Zr4C3 [No. 142] by r2SCAN meta-GGA -> total spin moment 0.00 μB per formula unit
LuOI [P4/nmm] by optB86b-vdW -> total spin moment 0.00 μB per formula unit
Nb2ZrTiO8 [Pm] by DFT (PBEsol) (remark: another spin order may be lower) -> total spin moment 1.15 μB per formula unit
MgFeGa [No. 129] by r2SCAN meta-GGA -> total spin moment 2.23 μB per formula unit
K3LiPu2Se6 [C2/m] by r2SCAN+rVV10 -> total spin moment 8.00 μB per formula unit
Gd5H7S4 [R3m] by DFT (PBE) -> total spin moment 0.00 μB per formula unit
Ti4CO3 [No. 221] by r2SCAN meta-GGA (remark: the magnetic order is undecided) -> total spin moment 0.00 μB per formula unit
CsCdUTe3 [No. 63] by r2SCAN+rVV10 -> total spin moment 3.0 μB per formula unit
RbVF4 [Cmcm] by r2SCAN+U -> total spin moment 0.00 μB per formula unit
Ca2NiCoN2 [Pmmm] by r2SCAN meta-GGA -> total spin moment 0.00 μB per formula unit
Ni2PtSi4 [R-3m] by r2SCAN meta-GGA -> total spin moment 0.00 μB per formula unit
Ta2O5 [C2] by r2SCAN meta-GGA -> total spin moment 0.00 μB per formula unit